monoclinic ZnMnGa4Se8 (space group C2, no. 5) | r2SCAN+rVV10 | average phonon frequency of the Zn atoms 143 cm⁻¹ | average phonon frequency of the Mn atoms 169 cm⁻¹ | average phonon frequency of the Ga atoms 178 cm⁻¹ | average phonon frequency of the Se atoms 153 cm⁻¹
rhombohedral Zn3Al2Se6 (space group R3, no. 146) | DFT-r2SCAN | average phonon frequency of the Zn atoms 144 cm⁻¹ | average phonon frequency of the Al atoms 309 cm⁻¹ | average phonon frequency of the Se atoms 153 cm⁻¹
monoclinic MgAl2TeO6 (space group C2/c, no. 15) | DFT-r2SCAN | average phonon frequency of the Mg atoms 308 cm⁻¹ | average phonon frequency of the Al atoms 471 cm⁻¹ | average phonon frequency of the Te atoms 184 cm⁻¹ | average phonon frequency of the O atoms 468 cm⁻¹
Ga8As7N (space group F-43m) | DFT-r2SCAN | phonon band center 196 cm⁻¹ | Debye temperature ΘD based on the mean phonon frequency ⟨ω⟩ 376 K | maximum phonon gap 105 cm⁻¹ | zero-point energy (ZPE) 36.4 meV per atom | cv at 298 K 0.333 kJ/(kg K)
monoclinic Bi4Ti3O12 | DFT-r2SCAN | average phonon frequency of the Bi atoms 96 cm⁻¹ | average phonon frequency of the Ti atoms 320 cm⁻¹ | average phonon frequency of the O atoms 389 cm⁻¹
chalcopyrite CdSnP2 (space group I-42d, no. 122) | r2SCAN+rVV10 | average phonon frequency of the Cd atoms 99 cm⁻¹ | average phonon frequency of the Sn atoms 136 cm⁻¹ | average phonon frequency of the P atoms 286 cm⁻¹
triclinic PrMnGeO5 (space group P-1, no. 2) | r2SCAN+U | average phonon frequency of the Pr atoms 137 cm⁻¹ | average phonon frequency of the Mn atoms 275 cm⁻¹ | average phonon frequency of the Ge atoms 301 cm⁻¹ | average phonon frequency of the O atoms 444 cm⁻¹
orthorhombic BaSn2S5 (space group Pccn, no. 56) | r2SCAN+rVV10 | average phonon frequency of the Ba atoms 78 cm⁻¹ | average phonon frequency of the Sn atoms 141 cm⁻¹ | average phonon frequency of the S atoms 231 cm⁻¹
rhombohedral La2CuFeO6 (space group R-3, no. 148) | r2SCAN+U | average phonon frequency of the La atoms 122 cm⁻¹ | average phonon frequency of the Cu atoms 260 cm⁻¹ | average phonon frequency of the Fe atoms 276 cm⁻¹ | average phonon frequency of the O atoms 372 cm⁻¹
triclinic CoCrF6 (space group P-1, no. 2) | r2SCAN+U | average phonon frequency of the Co atoms 275 cm⁻¹ | average phonon frequency of the Cr atoms 334 cm⁻¹ | average phonon frequency of the F atoms 316 cm⁻¹
Bi2SiO5 (space group Cmc21) | DFT-r2SCAN | average phonon frequency of the Bi atoms 107 cm⁻¹ | average phonon frequency of the Si atoms 571 cm⁻¹ | average phonon frequency of the O atoms 430 cm⁻¹
thiospinel Ni2CoS4 (space group Fd-3m, no. 227) | DFT-r2SCAN | average phonon frequency of the Ni atoms 218 cm⁻¹ | average phonon frequency of the Co atoms 202 cm⁻¹ | average phonon frequency of the S atoms 272 cm⁻¹